Sb2B3P4As in R3m, on the lattice of Al2B3P4As by vdW-DF-C09 → density of states within about 0.2 eV of the Fermi energy 0.208 states/eV per atom
Y2GeAs in Cmcm by PET-OMAD-S (machine-learned potential) → compression modulus 79 GPa
Pb2ZnSeTe2 in I-4m2 by LAK → volume per atom 40 Å³ per atom
α-quartz SiO2 in P3221, F on O's site next to Mg on Si's site by DFT-HSE06 (remark: the host may rearrange around F_O–Mg_Si(+2); the host may rearrange around Mg_Si(+1); a lower state of Mg_Si(+1) may be missing) → binding energy (energy cost of separating the pair) for (F(O)-Mg(Si))[+2] formed from F(O)[+1] + Mg(Si)[+1] 1.47 eV